Computed values

Within PET-OMat-S (machine-learned potential), Ga7P5As2 [R3m, rhombohedral] is found to have a conventional cell volume (hexagonal axes) of 910.1 Å³ and a number of atoms in the cell of 42.

Within optB86b-vdW, Ra5Pb2Te4 [R-3m, rhombohedral] is found to have a conventional cell volume (hexagonal axes) of 2933 Å³ and a number of formula units Z of 6.

TiNb [I4/mmm] was studied in GGA-PBEsol, where its conventional cell volume (Z = 8) equals 271.8 Å³.

Cu2HgGeS2Se2 [C2, monoclinic] was studied in PET-OMat-S+D3(BJ) (machine-learned potential), where its conventional cell volume equals 339.3 Å³ and its number of formula units Z equals 2.

Within LDA, Ca2AgCd [P4/mmm, tetragonal] is found to have a conventional cell volume (4 atoms) of 96.24 Å³.

Within GGA-PBEsol, KNaS [P63/mmc] is found to have a conventional cell volume (6 atoms) of 148.1 Å³.

Within SevenNet-l3i5 (machine-learned potential), SrCuTeO6 [P-31m, trigonal] is found to have a conventional cell volume (Z = 2) of 260.5 Å³ and a volume per atom of 14.47 Å³.

LiO2 [P21/c] was studied in r²SCAN, where its conventional cell volume equals 115.3 Å³, its number of atoms in the cell equals 12 and its volume per atom equals 9.604 Å³.

Within SevenNet-l3i5 (machine-learned potential), anti-Ruddlesden-Popper Sr4Sb2O [I4/mmm] is found to have a conventional cell volume of 435.4 Å³, a number of atoms in the cell of 14 and a volume per atom of 31.10 Å³.

Ta5Rh [P4/mmm, tetragonal] was studied in r²SCAN, where its conventional cell volume equals 103.6 Å³ and its number of formula units Z equals 1.

Within LDA, Al2AsSb [R3m, rhombohedral] is found to have a conventional cell volume (hexagonal axes) of 306.6 Å³, a number of formula units Z of 3 and a volume per atom of 25.55 Å³.

Cs2VPbCl6 [Fm-3m, cubic] was studied in GGA-PBEsol, where its conventional cell volume equals 1163 Å³ and its number of atoms in the cell equals 40.

Within LDA, BiSbSeTe2 [R3m, rhombohedral] is found to have a conventional cell volume (hexagonal axes, Z = 3) of 455.2 Å³.

Rb2VCl3F [Immm] was studied in r²SCAN+U+rVV10, where its conventional cell volume equals 345.4 Å³ and its number of formula units Z equals 2.

KBaLaWO6 [F-43m, cubic] was studied in r²SCAN, where its conventional cell volume equals 634.0 Å³ and its number of formula units Z equals 4.

Within r²SCAN+rVV10, LaAg8Te6 [R-3, rhombohedral] is found to have a conventional cell volume (hexagonal axes) of 1179 Å³, a number of formula units Z of 3 and a volume per atom of 26.20 Å³.

Within r²SCAN+rVV10, Li3TaTe4 [I-42m, tetragonal] is found to have a conventional cell volume of 504.5 Å³, a number of atoms in the cell of 16 and a volume per atom of 31.53 Å³.

Within r²SCAN, LaCuZnP2 [P3m1, trigonal] is found to have a conventional cell volume of 96.70 Å³ and a number of formula units Z of 1.

Within GGA-PBE, Zr2SbI2 [P-3m1, trigonal] is found to have a conventional cell volume (Z = 1) of 169.7 Å³.

BaAg2O2 [I41/amd] was studied in MACE-MPA-0 (machine-learned potential), where its conventional cell volume (20 atoms) equals 394.7 Å³ and its volume per atom equals 19.73 Å³.

Within BEEF-vdW, fcc hafnium is found to have a conventional cell volume of 90.06 Å³ and a number of atoms in the cell of 4.

BaSrPrNbO6 [P-1, triclinic] was studied in HSE, where its conventional cell volume equals 308.2 Å³ and its number of formula units Z equals 2.

Within GGA-PBEsol, Ga5AsSb4 [Imm2, orthorhombic] is found to have a conventional cell volume of 545.8 Å³ and a number of formula units Z of 2.

Within LDA, titanium disilicide [I4/mmm, tetragonal] is found to have a conventional cell volume (6 atoms) of 81.71 Å³.